At the r2SCAN level, hexagonal Cu6InGe (space group No. 187) shows a width of the photon-energy range with hyperbolic dispersion of 0.00 eV and an avg. Im ε_inter for λ from 800 to 2500 nm of 29.
According to r2SCAN, tetragonal Nb5Si2As (space group No. 140) has a shear modulus of 121 GPa, a Young's modulus of elasticity of 303 GPa, a Poisson's ratio σ of 0.25, a density of 7.62 g cm⁻³, an inverse volume compressibility of 201 GPa and an elastic anisotropy index Aᵁ of 0.04.
At the r2SCAN+rVV10 level, IrTe6Cl3 (space group R-3c) (at 300 K) shows an intragranular κ_lat along the a axis (grain size 100 nm) of 0.47 W/m·K, a lattice thermal conductivity along the b axis within a single 100 nm grain of 0.47 W/m·K and a κ_L ∥ c (within one 100 nm grain) of 2.6 W/m·K.
According to the study of a defect in DD-RSH-CAM (with r2SCAN's lattice and size correction), silver in an interstitial position (Ag(i)) in wurtzite zinc(II) oxide (space group No. 186) has a deepest defect level from the nearest band edge (DD-RSH-CAM) of 0.75 eV.
At the r2SCAN level, hexagonal YZnAl (space group No. 187) shows a shear modulus of 60.2 GPa, a Young's modulus of elasticity of 143 GPa, a Poisson's ratio σ of 0.19, a density of 4.88 g cm⁻³, an inverse volume compressibility of 74.3 GPa and an elastic anisotropy index Aᵁ of 0.60.
At the r2SCAN level, tetragonal RbK2PtO4 (space group No. 119) shows a Neel temperature of 4.7 K, a mean-field transition temperature T_MF of 12 K and a Curie–Weiss temperature of -34 K.
At the LDA level, cubic MnPd2In (space group No. 225) ((001)-plane biaxial strain: +0.75%) shows an average DOS within approximately ±0.2 eV of the Fermi level of 0.509 states/eV per atom, an average Fermi velocity of 6.203 10⁵ m/s, a spin polarization near the Fermi level of -26.62 %, a largest atomic spin magnetic moment of 3.662 μB, an elastic strain energy of 0.308 meV per atom and a mean biaxial stress (tension positive) of 0.276 GPa. In the lab, unstrained MnPd2In (cubic, Fm-3m) shows an ordered moment of 4.3 μB (for Mn, 4.2 K).
According to r2SCAN, rhombohedral Tl3SeO3F3 (space group No. 146) (lattice fixed to that of Tl3TeO3F3) has a theoretical electronic band gap of 2.13 eV.
At the r2SCAN+rVV10 level, triclinic FeC3O3Se (space group No. 2) shows a distance to the convex hull of 285 meV per atom, an energy of cohesion of 5.56 eV per atom and a density of 2.77 g cm⁻³.
According to r2SCAN+rVV10, Na3P (10-10) with a GaBO3 (10-11) overlayer has an ideal work of separation (W_sep) of 1.14 J m⁻², a minimum interfacial distance of 1.85 Å and an interface dipole Δ of 1.37 eV.
At the r2SCAN level, magnesiotaaffeite-2N'2S (Mg3BeAl8O16) (T = 300 K) shows a median MFP of heat-carrying phonons of 88 nm, a v_median of heat-carrying phonons of 5.4 km/s and a τ_median of heat-conducting phonons of 12 ps.
According to HSE06, monoclinic Na2ScMoO4 (space group No. 10) has a maximum absolute site-projected moment within Mo spheres of 1.70 μB.